Computed values

[DFT-r2SCAN] AgMg2InTe4 in #11: volume of the unit cell = 482.4 Å³, number of formula units Z = 2
[PET-MAD-S 1.6 (machine-learned potential)] Pb2SnHgTe4 in P2/m: volume of the unit cell = 262.4 Å³, number of formula units Z = 1
[rVV10] BiSb3P4O4 in #1: volume of the unit cell = 257.9 Å³, number of formula units Z = 1
[DFT-PBEsol] SrPd2Al in Pmmn: volume of the unit cell (8 atoms) = 172.3 Å³
[HISS] CuGa2AsS2 in #119: volume of the unit cell = 239.1 Å³, number of formula units Z = 2
[SevenNet-0 (machine-learned potential)] KTl3I4 in #65: volume of the unit cell (16 atoms) = 731.8 Å³
[PET-OMAD-S (machine-learned potential)] HfSnO4 in #47: volume of the unit cell (Z = 2) = 147.5 Å³, volume per atom = 12.29 Å³
[TPSSh] CdZn2SeTe2 in P3m1: volume of the unit cell (Z = 1) = 172.8 Å³
[r2SCAN+D3(BJ)] Sr2NH in #164: volume of the unit cell = 77.31 Å³, number of atoms in the cell = 4, volume per atom = 19.33 Å³
[r2SCAN+rVV10] PdTeSe in #156: volume of the unit cell = 66.06 Å³, number of atoms in the cell = 3
[DFT-r2SCAN] Nb6NiRu in #139: volume of the unit cell = 265.4 Å³, number of atoms in the cell = 16
[DFT-r2SCAN] Sn7Ge2Si5 in #160: volume of the unit cell (hexagonal axes, 42 atoms) = 1159 Å³
[DFT-PBEsol] ordered In0.5Al0.5Bi in #43: volume of the unit cell (32 atoms) = 1113 Å³
[r2SCAN+rVV10] Cs2CoCrO4 in #82: volume of the unit cell = 279.8 Å³, number of atoms in the cell = 16, volume per atom = 17.49 Å³
[DFT-r2SCAN] Nb2V4CrMnSiB4 in #124: volume of the unit cell = 574.1 Å³, number of atoms in the cell = 52
[r2SCAN+SOC] AgAl5 in #123: volume of the unit cell = 96.87 Å³, number of formula units Z = 1
[DFT-HSE06] Ca3Ga6BiSb2 in #12: volume of the unit cell = 574.2 Å³, number of formula units Z = 2, volume per atom = 23.93 Å³
[PET-OMat-S (machine-learned potential)] B1 CdTe: volume of the unit cell (8 atoms) = 230.9 Å³, volume per atom = 28.87 Å³
[PET-OMat-S (machine-learned potential)] Ba2Au2Zn in #71: volume of the unit cell = 311.8 Å³, number of atoms in the cell = 10, volume per atom = 31.18 Å³
[PET-OMAD-S (machine-learned potential)] CaCN2 in #166: volume of the unit cell (hexagonal axes) = 171.2 Å³, number of formula units Z = 3
[r2SCAN+rVV10] alpha-Al2O3: volume of the unit cell (hexagonal axes) = 253.8 Å³, number of atoms in the cell = 30
[DFT (LDA)] TiPt2Se6 in #12: volume of the unit cell (18 atoms) = 362.5 Å³
[r2SCAN+rVV10] Ca9Sn3Si4O16I8 in #1: volume of the unit cell = 848.4 Å³, number of formula units Z = 1
[r2SCAN+rVV10] SrHCl in #129: volume of the unit cell (6 atoms) = 115.3 Å³